* Ni4Ga3Ge (space group R3): PBEsol resistivity of a square wire of width 8 nm at 300 K 24.8 micro-ohm cm
* Dy2IrAg (space group No. 225): PBEsol resistivity of a square wire of width 8 nm at 300 K 27.5 micro-ohm cm
* ThGe2 (space group Cmmm): PBEsol resistivity of a square wire of width 8 nm at 300 K 46.5 micro-ohm cm